Computed values

## YCrNbO7 in P-1
r²SCAN+rVV10 results
unit-cell volume (20 atoms): 289.6 Å³

## LaLuRu2O6 in R3, rhombohedral
PBEsol results
unit-cell volume (hexagonal axes): 376.6 Å³
number of atoms in the cell: 30
volume per atom: 12.55 Å³

## niobium(IV) carbide in P-6m2, hexagonal
SevenNet-l3i5 (machine-learned potential) results
conventional cell volume (Z = 1): 23.50 Å³

## Y9Al3S2O in P-3m1, trigonal
vdW-DF2 results
unit cell volume: 394.1 Å³
number of formula units Z: 1